Computed values

FeSbTe (space group P21/c); r2SCAN (remark: the crystal is unstable); energy cost of separating out antimony as the elemental solid: -0.24 eV per Sb atom